According to r2SCAN with HSE06 band edges, the point defect $\mathrm{Hf_{Er}}$ in Er$_{2}$HfS$_{5}$ in Pnma, no. 62 has a N$_{unpaired}$ (excluding 4f, q = +1) of 0.00 and a N$_{unpaired}$ (excluding 4f, q = 0) of 1.